DFT results

Q: What does r²SCAN give for Cu$_{2}$CdSn$_{3}$S$_{8}$ [R$\bar{3}$m]?
A: The lattice thermal conductivity along the most conductive direction at 300 K (BTE, r2SCAN) is 5.04 W m-1 K-1.

Q: What does r²SCAN give for the (312) SC16 gallium arsenide surface?
A: The surface energy per unit area is 0.6 J/m2.
As measured, GaAs (zinc-blende, F-43m) has a surface energy of 0.86 J/m² ((110) face).

Q: What does r²SCAN give for LaAgAl$_{3}$ [I4mm]?
A: The interband contribution to ε$_{2}$ at 0.5 eV is 22, the interband contribution to ε$_{2}$ at 0.75 eV is 52, the interband contribution to ε$_{2}$ at 1 eV is 36, the interband contribution to ε$_{2}$ at 1.25 eV is 33, the interband contribution to ε$_{2}$ at 1.5 eV is 27 and the interband contribution to ε$_{2}$ at 2 eV is 25.

Task: estimate the r²SCAN result for NiPt$_{2}$Au [R$\bar{3}$m].
Answer: unscreened Drude plasma energy 6.99 eV, minimum Drude plasma frequency over polarization directions 5.36 eV, first (lowest) plasmon energy 23.03 eV, plasmonic quality factor −ε$_{1}$/ε$_{2}$ at 633 nm 0.71, α$_{s}$ (opaque sample) 28 % and visible light transmittance of a 10 nm film 23 %